| Crystal | Symmetry | Functional | Relative energy vs. Imm2 ordering [meV per atom] |
|---|---|---|---|
| MgCd2Zn2O5 | Cc | GGA-PBEsol | 4.050 |